* NpI4 [C2/c]: hybrid DFT (HSE06) theoretical smallest direct gap 1.55 eV
* Ca3BN2I3 [R32]: hybrid DFT (HSE06) theoretical smallest direct gap 4.74 eV, theoretical fundamental gap including spin–orbit effects 4.58 eV, theoretical direct gap Eg,dir with spin-orbit coupling included 4.58 eV
* copper ruthenium sulfide Cu₂RuS₃ [Pc]: r2SCAN+rVV10 theoretical smallest direct gap 0.85 eV
* SrMg2CrN4 [Pmn21]: hybrid DFT (HSE06) theoretical smallest direct gap 2.89 eV, theoretical fundamental gap including spin–orbit effects 2.72 eV
* yttrium molybdenum boride YMoB₄ [Pbam]: GW (G₀W₀@r2SCAN) theoretical smallest direct gap 0.50 eV, Z_VBM 0.75, spectral weight of the quasiparticle peak at the CBM 0.77, theoretical fundamental gap including spin–orbit effects 0.40 eV, theoretical direct gap Eg,dir with spin-orbit coupling included 0.50 eV; vs experiment: band gap 0.28 eV (resistivity vs temperature)
* rubidium platinum fluoride Rb₂PtF₄ [P4/mmm]: hybrid DFT (HSE06) theoretical smallest direct gap 4.12 eV, theoretical fundamental gap including spin–orbit effects 3.92 eV, theoretical direct gap Eg,dir with spin-orbit coupling included 3.99 eV
* Li2Fe(SO4)2 [P21/c]: r2SCAN+U theoretical smallest direct gap 3.48 eV
* Tl2RaO2 [R-3m]: hybrid DFT (HSE06) theoretical smallest direct gap 2.24 eV, theoretical fundamental gap including spin–orbit effects 1.90 eV, theoretical direct gap Eg,dir with spin-orbit coupling included 2.13 eV
* MgAs2Te4 [R-3m]: hybrid DFT (HSE06) theoretical smallest direct gap 1.11 eV
* Ce3TiO7 [Cmcm]: hybrid DFT (HSE06) theoretical smallest direct gap 0.40 eV
* sodium lanthanum oxide (NaLaO₂) [I4₁/amd]: hybrid DFT (HSE06) theoretical smallest direct gap 4.63 eV, theoretical fundamental gap including spin–orbit effects 4.52 eV
* LaH₂Br [R3̄m]: hybrid DFT (HSE06) theoretical smallest direct gap 3.50 eV, theoretical fundamental gap including spin–orbit effects 3.16 eV